First-principles data

[r2SCAN] W₂NiB₂ (Immm), (121) slab, spin-unpolarized: work function Φ = 4.63 eV
[PBEsol] Hf4ZnAlN2 (P-6m2), (11-20) surface, 8.0 Å film: work function Φ = 3.27 eV
[rev-vdW-DF2] HfZrAg (I4mm), (110) surface, 6.8 Å film: work function Φ = 3.96 eV
[r2SCAN] B19 TiPd (Pmma), (101) surface, ending in half a plane of Pd over Pd: work function Φ = 4.35 eV
[r2SCAN] Sc₃AuGa₅ (P-62m), (10-10) slab, Ga-terminated, with Ga and Sc beneath: work function Φ = 4.63 eV
[r2SCAN] BaNbRhAs₂ (I-4m2), (103) slab, Rh-terminated, with As beneath: work function Φ = 3.74 eV
[r2SCAN] BaTi₂As₂O (P4/mmm), (100) slab, terminated by a half-occupied layer of TiAs₂, with BaTiO beneath: work function Φ = 3.89 eV
[r2SCAN] Sc₄AuGa₃ (P4/mmm), (110) slab, 9.4 Å slab: work function Φ = 3.96 eV